First-principles data

formula & symmetry & functional & result & experiment \\
\hline
Hf6PtSn & Pm-3, no. 200 & r2SCAN & hull distance 73 meV atom⁻¹; cohesion energy 6.29 eV per atom; density of states at the Fermi energy 1.00 per eV per atom; unrenormalized Sommerfeld coefficient γ_0 18.96 mJ/(mol K²); density ρ 14.03 g/cc; ΔH_f (incl. SOC) -0.405 eV per atom & - \\
Mn2ZnN & Cmcm, no. 63 & r2SCAN & hull distance 16 meV atom⁻¹; cohesion energy 3.57 eV per atom; density of states at the Fermi energy 0.22 per eV per atom; unrenormalized Sommerfeld coefficient γ_0 2.08 mJ/(mol K²); density ρ 6.67 g/cc & - \\
Pd9Cu2Sb & P4/mmm, no. 123 & r2SCAN & hull distance 38 meV atom⁻¹; cohesion energy 4.10 eV per atom; density of states at the Fermi energy 0.78 per eV per atom; unrenormalized Sommerfeld coefficient γ_0 22.2 mJ/(mol K²); density ρ 11.25 g/cc; ΔH_f (incl. SOC) -0.161 eV per atom & - \\
YNi4Au8 & I4/mmm, no. 139 & r2SCAN & hull distance 41 meV atom⁻¹; cohesion energy 4.06 eV per atom; density of states at the Fermi energy 0.53 per eV per atom; unrenormalized Sommerfeld coefficient γ_0 16.2 mJ/(mol K²); density ρ 14.96 g/cc; ΔH_f (incl. SOC) -0.216 eV per atom & - \\
AgAl & R-3m, no. 166 & r2SCAN & hull distance 18 meV atom⁻¹; cohesion energy 3.26 eV per atom; density of states at the Fermi energy 0.25 per eV per atom; unrenormalized Sommerfeld coefficient γ_0 1.20 mJ/(mol K²); density ρ 6.77 g/cc & - \\
TiNb6Ga & Amm2 & r2SCAN & hull distance 76 meV atom⁻¹; cohesion energy 5.87 eV per atom; density of states at the Fermi energy 1.09 per eV per atom; unrenormalized Sommerfeld coefficient γ_0 20.56 mJ/(mol K²); density ρ 7.99 g/cc & - \\
TiRhPd & P63/mmc, no. 194 & r2SCAN & hull distance 79 meV atom⁻¹; cohesion energy 5.42 eV per atom; density of states at the Fermi energy 0.87 per eV per atom; unrenormalized Sommerfeld coefficient γ_0 6.12 mJ/(mol K²); density ρ 9.69 g/cc & - \\
La2MgGaS5 & Cmc21, no. 36 & r2SCAN & hull distance 107 meV atom⁻¹; cohesion energy 4.87 eV per atom; density of states at the Fermi energy 0.20 per eV per atom; unrenormalized Sommerfeld coefficient γ_0 4.14 mJ/(mol K²); density ρ 4.49 g/cc & - \\
Co3Te8 & R-3, no. 148 & r2SCAN & hull distance 39 meV atom⁻¹; cohesion energy 3.04 eV per atom; density of states at the Fermi energy 0.18 per eV per atom; unrenormalized Sommerfeld coefficient γ_0 4.7 mJ/(mol K²); density ρ 7.69 g/cc; ΔH_f (incl. SOC) -0.092 eV per atom & - \\
Ba2Ag3InSn4 & P-4m2, no. 115 & r2SCAN & hull distance 0.0 meV atom⁻¹; cohesion energy 3.26 eV per atom; density of states at the Fermi energy 0.43 per eV per atom; unrenormalized Sommerfeld coefficient γ_0 10.2 mJ/(mol K²); density ρ 7.16 g/cc; ΔH_f (incl. SOC) -0.452 eV per atom & - \\
nickelic sulfate (Ni2(SO4)3) & C2/c, no. 15 & r2SCAN+U & hull distance 127 meV atom⁻¹; density of states at the Fermi energy 0.27 per eV per atom; unrenormalized Sommerfeld coefficient γ_0 11.1 mJ/(mol K²); density ρ 3.35 g/cc & - \\
Ca3Y5S8 & R-3m, no. 166 & r2SCAN & hull distance 17 meV atom⁻¹; cohesion energy 5.48 eV per atom; density of states at the Fermi energy 0.34 per eV per atom; unrenormalized Sommerfeld coefficient γ_0 12.8 mJ/(mol K²); density ρ 3.94 g/cc & - \\
CoCu & P3m1, no. 156 & r2SCAN & hull distance 41 meV atom⁻¹; cohesion energy 4.27 eV per atom; density of states at the Fermi energy 0.51 per eV per atom; unrenormalized Sommerfeld coefficient γ_0 2.38 mJ/(mol K²); density ρ 9.15 g/cc & - \\
YAgIn5 & P4/mmm, no. 123 & r2SCAN & hull distance 38 meV atom⁻¹; cohesion energy 3.00 eV per atom; density of states at the Fermi energy 0.39 per eV per atom; unrenormalized Sommerfeld coefficient γ_0 6.37 mJ/(mol K²); density ρ 7.43 g/cc & - \\
CaCu2Ge2 & I4/mmm & r2SCAN & hull distance 0.0 meV atom⁻¹; cohesion energy 3.94 eV per atom; density of states at the Fermi energy 0.30 per eV per atom; unrenormalized Sommerfeld coefficient γ_0 3.50 mJ/(mol K²); density ρ 6.02 g/cc & - \\
CoPt5 & C2/m, no. 12 & r2SCAN & hull distance 12 meV atom⁻¹; cohesion energy 5.61 eV per atom; density of states at the Fermi energy 0.83 per eV per atom; unrenormalized Sommerfeld coefficient γ_0 11.76 mJ/(mol K²); density ρ 19.35 g/cc; ΔH_f (incl. SOC) -0.082 eV per atom & - \\
Sr5Pt2Zn5 & C2/m, no. 12 & r2SCAN & hull distance 42 meV atom⁻¹; cohesion energy 2.78 eV per atom; density of states at the Fermi energy 0.58 per eV per atom; unrenormalized Sommerfeld coefficient γ_0 16.4 mJ/(mol K²); density ρ 5.86 g/cc; ΔH_f (incl. SOC) -0.453 eV per atom & - \\
Sc4Ru3Ir & I4/mmm, no. 139 & r2SCAN & hull distance 0.0 meV atom⁻¹; cohesion energy 5.99 eV per atom; density of states at the Fermi energy 0.57 per eV per atom; unrenormalized Sommerfeld coefficient γ_0 10.80 mJ/(mol K²); density ρ 8.59 g/cc; ΔH_f (incl. SOC) -0.721 eV per atom & - \\
BaPt5Ga3 & Cmcm & r2SCAN & hull distance 30 meV atom⁻¹; cohesion energy 5.10 eV per atom; density of states at the Fermi energy 0.33 per eV per atom; unrenormalized Sommerfeld coefficient γ_0 7.11 mJ/(mol K²); density ρ 12.89 g/cc; ΔH_f (incl. SOC) -0.734 eV per atom & - \\
YCu2F8 & I422, no. 97 & r2SCAN & hull distance 93 meV atom⁻¹; cohesion energy 4.36 eV per atom; density of states at the Fermi energy 0.59 per eV per atom; unrenormalized Sommerfeld coefficient γ_0 15.4 mJ/(mol K²); density ρ 4.24 g/cc & - \\
Hf3Zr3MnSn2 & P-62m & r2SCAN & hull distance 19 meV atom⁻¹; cohesion energy 5.48 eV per atom; density of states at the Fermi energy 0.67 per eV per atom; unrenormalized Sommerfeld coefficient γ_0 14.22 mJ/(mol K²); density ρ 9.39 g/cc; ΔH_f (incl. SOC) -0.381 eV per atom & - \\
PrCu2Si2 & I4/mmm, no. 139 & r2SCAN & hull distance 0.0 meV atom⁻¹; density of states at the Fermi energy 0.24 per eV per atom; unrenormalized Sommerfeld coefficient γ_0 2.85 mJ/(mol K²); density ρ 6.49 g/cc & Sommerfeld coefficient 225 mJ/(mol K²) \\
Li2CoZnH6 & P-3m1, no. 164 & r2SCAN & hull distance 71 meV atom⁻¹; cohesion energy 2.53 eV per atom; density of states at the Fermi energy 0.11 per eV per atom; unrenormalized Sommerfeld coefficient γ_0 2.6 mJ/(mol K²); density ρ 2.84 g/cc & - \\
LaYAu4 & C2/m & r2SCAN & hull distance 40 meV atom⁻¹; cohesion energy 4.49 eV per atom; density of states at the Fermi energy 0.45 per eV per atom; unrenormalized Sommerfeld coefficient γ_0 6.30 mJ/(mol K²); density ρ 12.36 g/cc; ΔH_f (incl. SOC) -0.866 eV per atom & - \\